At the r2SCAN level, Ba2Au6InAl [C2/m] shows a principal EFG component Vzz at the Ba site of 2.66 ×10²¹ V/m², an EFG asymmetry parameter η at the Ba site of 0.25, a Ba quadrupolar coupling magnitude of 15.2 MHz, a highest Ba NQR frequency of 7.66 MHz, a principal EFG component Vzz at the In site of 10.5 ×10²¹ V/m² and an EFG asymmetry parameter η at the In site of 0.77.
At the r2SCAN+U level, Sr2CuF6 [I4/mmm] shows a principal EFG component Vzz at the Sr site of 2.27 ×10²¹ V/m², an EFG asymmetry parameter η at the Sr site of 0.00, a Sr quadrupolar coupling magnitude of 16.8 MHz, a highest Sr NQR frequency of 2.80 MHz, a principal EFG component Vzz at the Cu site of 26.1 ×10²¹ V/m² and an EFG asymmetry parameter η at the Cu site of 0.00.